DFT results

Within BEEF-vdW, Sn4AgPt3 (No. 194) is found to have a magnetic moment of 0.00 μB per formula unit.